DFT results

## monoclinic AlCs3O3(100) (space group P21/c), Cs termination above O
r²SCAN results
displacement of surface cesium atoms away from the middle of the slab: -0.29 Å